DFT results

Calculations on Nb<sub>6</sub>IrSn (Pm-3) with r²SCAN yield a unit cell volume of 142.4 Å³ and a number of formula units Z of 1. With r2SCAN+rVV10, we obtain for TiMo<sub>2</sub>Se<sub>4</sub>S<sub>2</sub> (P3m1) a unit-cell volume (9 atoms) of 186.7 Å³. With DFT-LDA, we obtain for TiMoC (I4<sub>1</sub>md) a unit-cell volume (Z = 4) of 148.8 Å³. With HSE, we obtain for Y<sub>2</sub>GeS (R-3m) a cell volume V (hexagonal axes, 12 atoms) of 282.2 Å³ and a volume per atom of 23.52 Å³. With DFT-LDA, we obtain for Sc<sub>3</sub>InS<sub>3</sub>Se<sub>3</sub> (R3m) a volume of the conventional unit cell (hexagonal axes, 30 atoms) of 653.6 Å³ and a volume per atom of 21.79 Å³. Calculations on LaMgAg (P-62m) with GGA-PBE yield a volume of the unit cell of 238.5 Å³, a number of formula units Z of 3 and a volume per atom of 26.50 Å³. Calculations on LaTiTaO<sub>6</sub> (P-31m) with r²SCAN yield a conventional cell volume of 245.9 Å³ and a number of formula units Z of 2. With GGA-PBEsol, we obtain for Sc<sub>4</sub>Pt<sub>3</sub>Zn (P4/mmm) a cell volume of 139.4 Å³ and a number of atoms in the cell of 8. Calculations on pyrite-type PtP2 (Pa-3) with SevenNet-l3i5 (machine-learned potential) yield a cell volume V of 190.6 Å³, a number of atoms in the cell of 12 and a volume per atom of 15.88 Å³. Calculations on Cs<sub>2</sub>SbOF<sub>5</sub> (I4mm) with r2SCAN+D3(BJ) yield a cell volume V (Z = 2) of 382.3 Å³. With GGA-PBEsol, we obtain for WReO<sub>6</sub> (I4/mmm) a cell volume V of 217.2 Å³ and a number of formula units Z of 2. With N12, we obtain for LuTiSn (P4/nmm) a unit-cell volume (Z = 2) of 134.1 Å³. Calculations on C<sub>5</sub>H<sub>3</sub>Br<sub>2</sub>N (Fmm2) with PET-MAD-S 1.6+D3(BJ) (machine-learned potential) yield a conventional cell volume (44 atoms) of 635.7 Å³. Calculations on Sr<sub>4</sub>Be<sub>2</sub>GeSi<sub>3</sub>O<sub>14</sub> (Cm) with r²SCAN yield a unit-cell volume of 610.6 Å³ and a number of formula units Z of 2. Calculations on LaNi<sub>4</sub>Zn (P-6m2) with GGA-PBEsol yield a unit-cell volume (Z = 1) of 85.47 Å³. With r2SCAN+rVV10, we obtain for Mg2PdO4 (Cmmm) a unit cell volume (14 atoms) of 149.4 Å³.